Computed values

We ran r²SCAN on La₃Pd₅ (Cmcm) and found that its interband ε_2 at 3 eV is 15 and its interband ε_2 at 5 eV is 9.0.

When the orthorhombic EuNbO₃ (110) surface (outermost layer half a layer of Nb, subsurface O) is calculated with r²SCAN, the γ_surf is 1.3 J/m².

When ferroelectric orthorhombic zirconia (at T = 600 K) is calculated with r²SCAN, the κ_lat (a axis) is 4.4 W/m-K, the lattice thermal conductivity κ_l in the b direction is 4.1 W/m-K and the phonon thermal conductivity parallel to c is 5.0 W/m-K.

We ran r2SCAN+rVV10 on Ti₂SiS₅ (P-1) and found that its crystallographic density D_x is 3.02 g/cm^3, its energy relative to competing phases is 57 meV/atom, its E_coh is 5.02 eV atom⁻¹ and its D(E_F) is 0.30 per eV per atom.